Q: What does DFT-r2SCAN give for triclinic SrAg2ZnF8 (space group P-1, triclinic)?
A: The energy above the convex hull is 60 meV per atom, the crystal binding energy relative to isolated atoms is 3.66 eV per atom and the theoretical density is 5.11 g/cm³.

Q: What does DFT-r2SCAN give for triclinic Na2TiV2Se6 (space group P-1, triclinic)?
A: The energy above the convex hull is 0.0 meV per atom, the crystal binding energy relative to isolated atoms is 4.05 eV per atom and the theoretical density is 4.56 g/cm³.

Q: What does DFT-r2SCAN give for monoclinic LuP3O9 (space group Cc, monoclinic)?
A: The energy above the convex hull is 11 meV per atom, the crystal binding energy relative to isolated atoms is 5.79 eV per atom and the theoretical density is 3.69 g/cm³.

Task: estimate the DFT-r2SCAN result for monoclinic K2IrH2F8 (space group P2_1/c, monoclinic).
Answer: energy above the convex hull 0.0 meV per atom, crystal binding energy relative to isolated atoms 3.78 eV per atom, theoretical density 3.83 g/cm³ and ΔH_f (incl. SOC) -2.219 eV per atom

Task: estimate the DFT-r2SCAN result for monoclinic Li3Ca2US6 (space group C2/m, monoclinic).
Answer: energy above the convex hull 0.0 meV per atom, crystal binding energy relative to isolated atoms 4.56 eV per atom, theoretical density 3.54 g/cm³ and ΔH_f (incl. SOC) -1.895 eV per atom

Q: What does r²SCAN+U give for trigonal KNpPuBr6 (space group P-31c, trigonal)?
A: The energy above the convex hull is 20 meV per atom and the theoretical density is 4.68 g/cm³.

Task: estimate the r²SCAN+rVV10 result for monoclinic C12H6N4O2Zn (space group Pc, monoclinic).
Answer: energy above the convex hull 232 meV per atom, crystal binding energy relative to isolated atoms 5.46 eV per atom and theoretical density 1.94 g/cm³

Task: estimate the DFT-r2SCAN result for rhombohedral ZnSnO3 (space group R-3c, rhombohedral).
Answer: energy above the convex hull 50 meV per atom, crystal binding energy relative to isolated atoms 4.38 eV per atom, theoretical density 6.76 g/cm³ and ΔH_f (incl. SOC) -1.721 eV per atom